1. triclinic CrLa2O2Se2 [No. 2], at a temperature of 300 K: r2SCAN lattice thermal conductivity within one 100 nm grain (a) 3.0 W/(m K), lattice thermal conductivity within one 100 nm grain (b) 3.1 W/(m K), lattice thermal conductivity within one 100 nm grain (c) 1.9 W/(m K)
2. orthorhombic Al4InSb5 [No. 44], at a temperature of 600 K: r²SCAN+rVV10 lattice thermal conductivity within one 100 nm grain (a) 5.1 W/(m K), lattice thermal conductivity within one 100 nm grain (b) 2.6 W/(m K), lattice thermal conductivity within one 100 nm grain (c) 3.4 W/(m K)
3. monoclinic MoDyO4F [No. 14], at a temperature of 600 K: r2SCAN lattice thermal conductivity within one 100 nm grain (a) 1.3 W/(m K), lattice thermal conductivity within one 100 nm grain (b) 1.2 W/(m K), lattice thermal conductivity within one 100 nm grain (c) 1.5 W/(m K)
4. monoclinic hydrogen hexatitanate [No. 12], at a temperature of 300 K: r2SCAN lattice thermal conductivity within one 100 nm grain (a) 2.2 W/(m K), lattice thermal conductivity within one 100 nm grain (b) 6.0 W/(m K), lattice thermal conductivity within one 100 nm grain (c) 4.1 W/(m K)
5. Zn3MnS4 [P3m1], at 600 K: r2SCAN lattice thermal conductivity within one 100 nm grain (a) 4.8 W/(m K), lattice thermal conductivity within one 100 nm grain (b) 4.8 W/(m K), lattice thermal conductivity within one 100 nm grain (c) 3.8 W/(m K)
6. Sr3ScRhO6 [R-3c], at 300 K: r2SCAN lattice thermal conductivity within one 100 nm grain (a) 3.9 W/(m K), lattice thermal conductivity within one 100 nm grain (b) 3.9 W/(m K), lattice thermal conductivity within one 100 nm grain (c) 7.8 W/(m K)
7. tetragonal Bi4Pd4Zr3 [No. 121], at a temperature of 300 K: r2SCAN lattice thermal conductivity within one 100 nm grain (a) 2.8 W/(m K), lattice thermal conductivity within one 100 nm grain (b) 2.8 W/(m K), lattice thermal conductivity within one 100 nm grain (c) 2.5 W/(m K)
8. tetragonal SnGa4Ba4Se12 [No. 114], at a temperature of 600 K: r²SCAN+rVV10 lattice thermal conductivity within one 100 nm grain (a) 0.44 W/(m K), lattice thermal conductivity within one 100 nm grain (b) 0.44 W/(m K), lattice thermal conductivity within one 100 nm grain (c) 0.65 W/(m K)
9. monoclinic Cu2Sr4O7 [No. 14], at a temperature of 600 K: r2SCAN lattice thermal conductivity within one 100 nm grain (a) 2.0 W/(m K), lattice thermal conductivity within one 100 nm grain (b) 1.6 W/(m K), lattice thermal conductivity within one 100 nm grain (c) 1.7 W/(m K)
10. monoclinic Fe2Rb4O5 [No. 15], at a temperature of 300 K: r²SCAN+U lattice thermal conductivity within one 100 nm grain (a) 0.83 W/(m K), lattice thermal conductivity within one 100 nm grain (b) 0.66 W/(m K), lattice thermal conductivity within one 100 nm grain (c) 0.92 W/(m K)
11. rhombohedral TbNaS2 [No. 166], at a temperature of 300 K: r2SCAN lattice thermal conductivity within one 100 nm grain (a) 3.9 W/(m K), lattice thermal conductivity within one 100 nm grain (b) 3.9 W/(m K), lattice thermal conductivity within one 100 nm grain (c) 1.1 W/(m K)
12. monoclinic Sc2MnMg2S6 [No. 12], at a temperature of 600 K: r2SCAN lattice thermal conductivity within one 100 nm grain (a) 1.6 W/(m K), lattice thermal conductivity within one 100 nm grain (b) 1.2 W/(m K), lattice thermal conductivity within one 100 nm grain (c) 1.3 W/(m K)
13. monoclinic Al2InSb3 [No. 9], at a temperature of 600 K: r²SCAN+rVV10 lattice thermal conductivity within one 100 nm grain (a) 2.9 W/(m K), lattice thermal conductivity within one 100 nm grain (b) 2.5 W/(m K), lattice thermal conductivity within one 100 nm grain (c) 2.8 W/(m K)
14. monoclinic nickel tungstate [No. 12], at a temperature of 300 K: r²SCAN+U lattice thermal conductivity within one 100 nm grain (a) 3.5 W/(m K), lattice thermal conductivity within one 100 nm grain (b) 3.1 W/(m K), lattice thermal conductivity within one 100 nm grain (c) 3.8 W/(m K)
15. orthorhombic MnLaN2 [No. 59], at a temperature of 300 K: r2SCAN lattice thermal conductivity within one 100 nm grain (a) 5.0 W/(m K), lattice thermal conductivity within one 100 nm grain (b) 8.2 W/(m K), lattice thermal conductivity within one 100 nm grain (c) 3.1 W/(m K)
16. monoclinic Zn2MgSe3 [No. 9], at a temperature of 300 K: r2SCAN lattice thermal conductivity within one 100 nm grain (a) 5.3 W/(m K), lattice thermal conductivity within one 100 nm grain (b) 4.7 W/(m K), lattice thermal conductivity within one 100 nm grain (c) 5.5 W/(m K)
17. monoclinic SnCrSe3 [No. 11], at a temperature of 300 K: r²SCAN+rVV10 (remark: metallic, and in good metals electrons carry most of the heat; the lattice part leaves out scattering by electrons, so may be too high) lattice thermal conductivity within one 100 nm grain (a) 2.4 W/(m K), lattice thermal conductivity within one 100 nm grain (b) 4.2 W/(m K), lattice thermal conductivity within one 100 nm grain (c) 0.38 W/(m K)
18. La2YInO6 [P21/c], at 300 K: r2SCAN lattice thermal conductivity within one 100 nm grain (a) 2.1 W/(m K), lattice thermal conductivity within one 100 nm grain (b) 2.0 W/(m K), lattice thermal conductivity within one 100 nm grain (c) 2.0 W/(m K)
19. trigonal In4Bi2S9 [No. 165], at a temperature of 300 K: r2SCAN lattice thermal conductivity within one 100 nm grain (a) 1.2 W/(m K), lattice thermal conductivity within one 100 nm grain (b) 1.2 W/(m K), lattice thermal conductivity within one 100 nm grain (c) 1.3 W/(m K)
20. tetragonal AlInMnTe4 [No. 82], at a temperature of 300 K: r²SCAN+rVV10 lattice thermal conductivity within one 100 nm grain (a) 1.7 W/(m K), lattice thermal conductivity within one 100 nm grain (b) 1.7 W/(m K), lattice thermal conductivity within one 100 nm grain (c) 2.4 W/(m K)
21. tetragonal ReSm2O5 [No. 85], at a temperature of 600 K: r2SCAN lattice thermal conductivity within one 100 nm grain (a) 1.9 W/(m K), lattice thermal conductivity within one 100 nm grain (b) 1.9 W/(m K), lattice thermal conductivity within one 100 nm grain (c) 1.9 W/(m K)
22. orthorhombic lithium thiogallate, at a temperature of 600 K: r2SCAN lattice thermal conductivity within one 100 nm grain (a) 3.4 W/(m K), lattice thermal conductivity within one 100 nm grain (b) 3.0 W/(m K), lattice thermal conductivity within one 100 nm grain (c) 3.8 W/(m K)
23. monoclinic InMg2CuSe4 [No. 8], at a temperature of 300 K: r²SCAN+rVV10 lattice thermal conductivity within one 100 nm grain (a) 2.0 W/(m K), lattice thermal conductivity within one 100 nm grain (b) 3.0 W/(m K), lattice thermal conductivity within one 100 nm grain (c) 2.2 W/(m K)
24. monoclinic NiY2B4O10 [No. 14], at a temperature of 600 K: r²SCAN+U lattice thermal conductivity within one 100 nm grain (a) 4.2 W/(m K), lattice thermal conductivity within one 100 nm grain (b) 4.2 W/(m K), lattice thermal conductivity within one 100 nm grain (c) 5.6 W/(m K)
25. LiBiF6 [R-3], at 300 K: r2SCAN lattice thermal conductivity within one 100 nm grain (a) 1.5 W/(m K), lattice thermal conductivity within one 100 nm grain (b) 1.5 W/(m K), lattice thermal conductivity within one 100 nm grain (c) 1.6 W/(m K)
26. rhombohedral In3TeSe3 [No. 148], at a temperature of 300 K: r²SCAN+rVV10 (remark: metallic, and in good metals electrons carry most of the heat; the lattice part leaves out scattering by electrons, so may be too high) lattice thermal conductivity within one 100 nm grain (a) 1.2 W/(m K), lattice thermal conductivity within one 100 nm grain (b) 1.2 W/(m K), lattice thermal conductivity within one 100 nm grain (c) 0.34 W/(m K)
27. monoclinic Al2GaN3 [No. 8], at a temperature of 300 K: r2SCAN lattice thermal conductivity within one 100 nm grain (a) 23 W/(m K), lattice thermal conductivity within one 100 nm grain (b) 51 W/(m K), lattice thermal conductivity within one 100 nm grain (c) 25 W/(m K)
28. CaTi4(PO4)6 [R-3], at 300 K: r2SCAN lattice thermal conductivity within one 100 nm grain (a) 1.6 W/(m K), lattice thermal conductivity within one 100 nm grain (b) 1.6 W/(m K)
29. monoclinic In2TlRb3O6 [No. 12], at a temperature of 300 K: r2SCAN lattice thermal conductivity within one 100 nm grain (a) 3.8 W/(m K), lattice thermal conductivity within one 100 nm grain (b) 3.6 W/(m K), lattice thermal conductivity within one 100 nm grain (c) 2.6 W/(m K)
30. triclinic Ni2MgAsO6 [No. 1], at a temperature of 300 K: r²SCAN+U lattice thermal conductivity within one 100 nm grain (a) 9.2 W/(m K), lattice thermal conductivity within one 100 nm grain (b) 9.3 W/(m K), lattice thermal conductivity within one 100 nm grain (c) 8.4 W/(m K)
31. orthorhombic Al4InS7 [No. 31], at a temperature of 300 K: r2SCAN lattice thermal conductivity within one 100 nm grain (a) 1.3 W/(m K), lattice thermal conductivity within one 100 nm grain (b) 1.9 W/(m K), lattice thermal conductivity within one 100 nm grain (c) 2.4 W/(m K)
32. chalcopyrite BeGeN2, at a temperature of 600 K: r2SCAN lattice thermal conductivity within one 100 nm grain (a) 16 W/(m K), lattice thermal conductivity within one 100 nm grain (b) 16 W/(m K), lattice thermal conductivity within one 100 nm grain (c) 18 W/(m K)